Computed values

Task: estimate the r²SCAN+rVV10 result for ZrMoSe3Te [P3m1, No. 156].
Answer: unit cell volume (6 atoms) 144.2 Å³

Task: estimate the PET-OMAD-S (machine-learned potential) result for Ba3S2Se [P-3m1, No. 164].
Answer: unit cell volume (6 atoms) 198.1 Å³

Task: estimate the DFT-r2SCAN result for Ag2HgPbS2Te2 [Aem2].
Answer: unit cell volume 953.5 Å³ and number of atoms in the cell 32

Q: What does DFT-HSE06 give for TiNb3B4 [Pmm2]?
A: The unit cell volume (Z = 1) is 88.40 Å³.